DFT results

With r²SCAN, we obtain for BaCa2Zn2Sn2 [R-3m] a ΔE_hull of 99 meV per atom, a cohesive energy E_c of 2.77 eV per atom, an electronic density of states at the Fermi level N(E_F) of 0.10 per eV per atom, an unenhanced Sommerfeld coefficient γ of 1.68 mJ/(mol K²), a ρ of 4.89 g/cm3 and an energy of formation including the spin-orbit interaction of -0.533 eV per atom.
With r²SCAN, we obtain for Mg3HfIn4 [I4/mmm] a ΔE_hull of 55 meV per atom, a cohesive energy E_c of 2.76 eV per atom, an electronic density of states at the Fermi level N(E_F) of 0.40 per eV per atom, an unenhanced Sommerfeld coefficient γ of 7.44 mJ/(mol K²), a ρ of 6.73 g/cm3 and an energy of formation including the spin-orbit interaction of -0.131 eV per atom.